When Ca<sub>3</sub>CdO<sub>4</sub> (space group R-3m) is calculated with r²SCAN, the unit-cell volume (hexagonal axes, 24 atoms) is 325.2 Å³ and the volume per atom is 13.55 Å³. When Li2ZnIn2S5 (space group P-1) is calculated with r²SCAN, the unit-cell volume (Z = 2) is 363.8 Å³ and the volume per atom is 18.19 Å³. We ran r2SCAN+rVV10 on Cs2Cu2NbTe4 (space group C222) and found that its unit-cell volume (18 atoms) is 578.3 Å³ and its volume per atom is 32.13 Å³. When Si<sub>3</sub>CGe<sub>2</sub> (space group P3m1) is calculated with PET-OMat-S (machine-learned potential), the unit-cell volume is 106.4 Å³, the number of formula units Z is 1 and the volume per atom is 17.74 Å³.